{"compound": "thiospinel Ni2CoS4", "space_group": "Fd-3m", "measured": "band gap 0 eV (spinel, metallic, no gap)", "method": "PBEsol+DMFT at 600 K with a fixed double counting, paramagnetic", "paramagnetic DMFT band gap [eV]": 0.0, "m*/m_band (DMFT)": 1.4, "γ_DMFT per f.u. [mJ/(mol K²)]": 11.1, "maximum root-mean-square z component of the instantaneous local moment in DMFT [μB]": 1.60, "largest screened local moment along one axis from paramagnetic DMFT [μB]": 0.4}